Calculated properties

We ran r2SCAN meta-GGA on Al3Ag3Mg (R-3, #148) and found that its states at the Fermi level per eV per atom of its element (Ag 4d) is 0.048 and its states at the Fermi level per eV per atom of its element (Al 3p) is 0.36.

We ran r2SCAN meta-GGA on Rh2RuYC (P4/mmm, #123) and found that its states at the Fermi level per eV per atom of its element (Y 4d) is 0.069, its states at the Fermi level per eV per atom of its element (Ru 4d) is 0.94, its states at the Fermi level per eV per atom of its element (Rh 4d) is 1.09 and its states at the Fermi level per eV per atom of its element (C 2p) is 0.091.

When AgPdSc4 (F-43m, #216) is calculated with r2SCAN meta-GGA, the states at the Fermi level per eV per atom of its element (Sc 3d) is 1.13, the states at the Fermi level per eV per atom of its element (Pd 4d) is 0.10 and the states at the Fermi level per eV per atom of its element (Ag 4d) is 0.065.

We ran r2SCAN meta-GGA on MoIrZn (P4mm) and found that its states at the Fermi level per eV per atom of its element (Mo 4d) is 0.68, its states at the Fermi level per eV per atom of its element (Ir 5d) is 0.29 and its states at the Fermi level per eV per atom of its element (Zn 3d) is 0.010.

We ran r2SCAN meta-GGA on ZnCuTi4N2 (P-6m2, #187) and found that its states at the Fermi level per eV per atom of its element (Ti 3d) is 0.75, its states at the Fermi level per eV per atom of its element (Cu 3d) is 0.17, its states at the Fermi level per eV per atom of its element (Zn 3d) is 0.022 and its states at the Fermi level per eV per atom of its element (N 2p) is 0.054.

When Sn2Ni2HfSc (P3m1, #156) is calculated with r2SCAN meta-GGA, the states at the Fermi level per eV per atom of its element (Sc 3d) is 0.75, the states at the Fermi level per eV per atom of its element (Hf 5d) is 0.89, the states at the Fermi level per eV per atom of its element (Ni 3d) is 0.68, the states at the Fermi level per eV per atom of its element (Sn 5s) is 0.010 and the states at the Fermi level per eV per atom of its element (Sn 5p) is 0.34.

When Au3Pd6Cr (P21/m, #11) is calculated with r2SCAN meta-GGA, the states at the Fermi level per eV per atom of its element (Cr 3d) is 1.96, the states at the Fermi level per eV per atom of its element (Pd 4d) is 0.88 and the states at the Fermi level per eV per atom of its element (Au 5d) is 0.21.

We ran r2SCAN meta-GGA on Ni5Mg2GeB2 (P4/mbm, #127) and found that its states at the Fermi level per eV per atom of its element (Ni 3d) is 0.58, its states at the Fermi level per eV per atom of its element (Ge 4s) is 0.056, its states at the Fermi level per eV per atom of its element (Ge 4p) is 0.26 and its states at the Fermi level per eV per atom of its element (B 2p) is 0.42.

When PuUTl2S4 (P2/m, #10) is calculated with r²SCAN+rVV10, the states at the Fermi level per eV per atom of its element (Tl 6s) is 0.001, the states at the Fermi level per eV per atom of its element (Tl 6p) is 0.039, the states at the Fermi level per eV per atom of its element (U 6d) is 0.15, the states at the Fermi level per eV per atom of its element (U 5f) is 0.49, the states at the Fermi level per eV per atom of its element (Pu 6d) is 0.071 and the states at the Fermi level per eV per atom of its element (Pu 5f) is 1.64.

When PuCu2Na2Te4 (C2/m, #12) is calculated with r²SCAN+rVV10, the states at the Fermi level per eV per atom of its element (Cu 3d) is 0.14, the states at the Fermi level per eV per atom of its element (Pu 6d) is 0.055, the states at the Fermi level per eV per atom of its element (Pu 5f) is 2.03, the states at the Fermi level per eV per atom of its element (Te 5s) is 0.002 and the states at the Fermi level per eV per atom of its element (Te 5p) is 0.19.

When Au2RhMg3Y3 (P-62m, #189) is calculated with r2SCAN meta-GGA, the states at the Fermi level per eV per atom of its element (Y 4d) is 1.53, the states at the Fermi level per eV per atom of its element (Rh 4d) is 0.48 and the states at the Fermi level per eV per atom of its element (Au 5d) is 0.071.

When Zn2Pt2LaBa (P-3m1, #164) is calculated with r2SCAN meta-GGA, the states at the Fermi level per eV per atom of its element (Ba 5d) is 0.90, the states at the Fermi level per eV per atom of its element (La 5d) is 1.23, the states at the Fermi level per eV per atom of its element (La 4f) is 0.10, the states at the Fermi level per eV per atom of its element (Pt 5d) is 0.17 and the states at the Fermi level per eV per atom of its element (Zn 3d) is 0.009.

We ran r2SCAN meta-GGA on IrTaY (Imma, #74) and found that its states at the Fermi level per eV per atom of its element (Y 4d) is 0.55, its states at the Fermi level per eV per atom of its element (Ta 5d) is 0.89 and its states at the Fermi level per eV per atom of its element (Ir 5d) is 0.25.

We ran r2SCAN meta-GGA on RhCo2Si2 (P4/mbm, #127) and found that its states at the Fermi level per eV per atom of its element (Co 3d) is 0.80, its states at the Fermi level per eV per atom of its element (Rh 4d) is 1.10 and its states at the Fermi level per eV per atom of its element (Si 3p) is 0.15.

We ran r2SCAN meta-GGA on AlCu3Pt4 (I4/mmm, #139) and found that its states at the Fermi level per eV per atom of its element (Pt 5d) is 0.33, its states at the Fermi level per eV per atom of its element (Cu 3d) is 0.23 and its states at the Fermi level per eV per atom of its element (Al 3p) is 0.25.

When Ga8NiLa2 (P4/mmm, #123) is calculated with r2SCAN meta-GGA, the states at the Fermi level per eV per atom of its element (La 5d) is 0.49, the states at the Fermi level per eV per atom of its element (La 4f) is 0.12, the states at the Fermi level per eV per atom of its element (Ni 3d) is 0.46, the states at the Fermi level per eV per atom of its element (Ga 4s) is 0.060 and the states at the Fermi level per eV per atom of its element (Ga 4p) is 0.27.

We ran r2SCAN meta-GGA on SnInY4C2 (P-6m2, #187) and found that its states at the Fermi level per eV per atom of its element (Y 4d) is 0.25, its states at the Fermi level per eV per atom of its element (In 5s) is 0.067, its states at the Fermi level per eV per atom of its element (In 5p) is 0.75, its states at the Fermi level per eV per atom of its element (Sn 5s) is 0.030, its states at the Fermi level per eV per atom of its element (Sn 5p) is 0.33 and its states at the Fermi level per eV per atom of its element (C 2p) is 0.040.

We ran r2SCAN meta-GGA on Al2AgTa (P4/mmm, #123) and found that its states at the Fermi level per eV per atom of its element (Ta 5d) is 0.62, its states at the Fermi level per eV per atom of its element (Ag 4d) is 0.042 and its states at the Fermi level per eV per atom of its element (Al 3p) is 0.095.

We ran r2SCAN meta-GGA on AlGa2Rh2NiHf3 (Amm2, #38) and found that its states at the Fermi level per eV per atom of its element (Hf 5d) is 0.59, its states at the Fermi level per eV per atom of its element (Ni 3d) is 0.42, its states at the Fermi level per eV per atom of its element (Rh 4d) is 0.48, its states at the Fermi level per eV per atom of its element (Ga 4s) is 0.022, its states at the Fermi level per eV per atom of its element (Ga 4p) is 0.41 and its states at the Fermi level per eV per atom of its element (Al 3p) is 0.43.

When Ga2ZnPd4Fe (P4/mmm, #123) is calculated with r2SCAN meta-GGA, the states at the Fermi level per eV per atom of its element (Fe 3d) is 0.83, the states at the Fermi level per eV per atom of its element (Pd 4d) is 0.26, the states at the Fermi level per eV per atom of its element (Zn 3d) is 0.007, the states at the Fermi level per eV per atom of its element (Ga 4s) is 0.048 and the states at the Fermi level per eV per atom of its element (Ga 4p) is 0.44.

We ran r2SCAN meta-GGA on VTiLiSe4 (Cm, #8) and found that its states at the Fermi level per eV per atom of its element (Ti 3d) is 0.060, its states at the Fermi level per eV per atom of its element (V 3d) is 0.24 and its states at the Fermi level per eV per atom of its element (Se 4p) is 0.076.

When LaRuC2 (Amm2) is calculated with r2SCAN meta-GGA, the states at the Fermi level per eV per atom of its element (La 5d) is 0.23, the states at the Fermi level per eV per atom of its element (La 4f) is 0.077, the states at the Fermi level per eV per atom of its element (Ru 4d) is 0.73 and the states at the Fermi level per eV per atom of its element (C 2p) is 0.15.

When AgSe6I2 (P-1, #2) is calculated with r²SCAN+rVV10, the states at the Fermi level per eV per atom of its element (Ag 4d) is 0.73, the states at the Fermi level per eV per atom of its element (Se 4p) is 0.38 and the states at the Fermi level per eV per atom of its element (I 5p) is 0.79.

We ran r2SCAN meta-GGA on CuPtScY (Amm2, #38) and found that its states at the Fermi level per eV per atom of its element (Y 4d) is 0.86, its states at the Fermi level per eV per atom of its element (Sc 3d) is 0.83, its states at the Fermi level per eV per atom of its element (Pt 5d) is 0.093 and its states at the Fermi level per eV per atom of its element (Cu 3d) is 0.065.